Simulation summary

SrMnSeO6 in P312 by MACE-MPA-0+D3(BJ) (machine-learned potential) -> volume per atom 12.8 Å^3/atom
Mn$_{5}$Ru$_{6}$Ge in Cmmm, no. 65 by r2SCAN -> volume per atom 13.4 Å^3/atom